PBE gives alpha-magnesium bismuthide a conventional cell volume (5 atoms) of 142.6 Å³.
LDA gives SnTeS (P42mc) (remark: doubtful: it relaxed to a cell whose proportions differ from the given one's by over 8%) a cell volume V (Z = 2) of 170.8 Å³.
r2SCAN predicts that cubic Ni2PbO4 (Fd-3m, #227) has a unit-cell volume (Z = 8) of 653.6 Å³.
r2SCANh gives orthorhombic CoIBr (I212121, #24) a cell volume V of 418.1 Å³, a number of formula units Z of 4 and a volume per atom of 34.84 Å³.
PET-OMAD-S (machine-learned potential) gives HfPd2Al (P63/mmc) a unit-cell volume (8 atoms) of 132.3 Å³.
r2SCAN+U gives monoclinic Cs2KMnO4 (P21/m, #11) a unit cell volume of 341.4 Å³ and a number of formula units Z of 2.
r2SCAN gives NaC (Fm-3m) a unit-cell volume of 127.1 Å³, a number of formula units Z of 4 and a volume per atom of 15.89 Å³.
MACE-MPA-0 (machine-learned potential) gives tetragonal IrPtCuAl3 (P4mm, #99) a volume of the unit cell of 82.43 Å³ and a number of formula units Z of 1.